When Co$_{2}$SrAsN in Cmcm is calculated with r²SCAN, the conventional cell volume is 296.0 Å³ and the number of formula units Z is 4.
When W$_{3}$VTi$_{6}$Si$_{6}$ in P312 is calculated with PET-MAD-S 1.6 (machine-learned potential), the volume of the unit cell is 238.2 Å³ and the number of atoms in the cell is 16.